First-principles data

| formula | space group | case | method | result |
|---|---|---|---|---|
| cubic SnAg4Mg | F-43m, no. 216 | fixed MgCu4Sn cell | rSCAN | N(E) within ~0.2 eV of E_F 0.124 states/eV per atom |
| monoclinic AgZr4Si4 | C2/m, no. 12 | - | r2SCAN | L* 75; colour parameter a* 0.00; color parameter b* 3; CIELAB chroma C* 3 |
| orthorhombic Cu2GeSSe2 | Cmc2_1, no. 36 | - | MACE-MPA-0 (machine-learned potential) | bulk elastic modulus 59 GPa |
| weberite-type TaDy3O7 | C222_1, no. 20 | - | r2SCAN | highest LO frequency of the IR-active modes 893 1/cm |
| orthorhombic PtPd2Ni4 | Cmmm, no. 65 | - | r2SCAN | mean imaginary dielectric constant ε₂ due to interband transitions at wavelengths of 800 to 2500 nm 53 |
| cubic Mn3Mo3C | Fd-3m, no. 227 | - | r2SCAN | G-modulus 125 GPa; Young's modulus 305 GPa |
| tetragonal AuPtPd4 | P4/mmm, no. 123 | - | r2SCAN | local magnetic moment on Pt 0.46 μB |
| monoclinic WV2O8 | Cm, no. 8 | N_O center, on the 2a site, fractional coordinates 0.9, 0, 0.11 | r²SCAN with HSE06 band edges | zero-phonon energy for hole capture at a centre of charge -1 1.74 eV; structural relaxation energy after a defect of charge -1 captures a hole 0.87 eV; average phonon energy ⟨ħω⟩ for hole trapping at a defect of charge -1 61 meV; lower limit of the Huang-Rhys parameter for hole capture at q = -1 14.3; classical barrier ΔE_b for non-radiative hole capture in the -1 charge state 0.22 eV; emission peak energy for radiative hole capture in charge state -1 0.87 eV |